Calculated properties

According to rVV10, GeTeI (P1̄) (remark: doubtful: it relaxed to a cell whose proportions differ from the given one's by over 8%) has a cell volume V of 222.9 Å³ and a number of atoms in the cell of 6.
At the r²SCAN level, Ti₂Be₃Ga (R3̄m) shows a cell volume V (hexagonal axes) of 217.3 Å³ and a number of atoms in the cell of 18.
According to optPBE-vdW, Y₂Au₂Ga (Cmmm) has a cell volume V of 226.8 Å³ and a number of formula units Z of 2.
According to WC, Li₂CAs₂ (I4/mmm) has a cell volume V (Z = 2) of 267.8 Å³.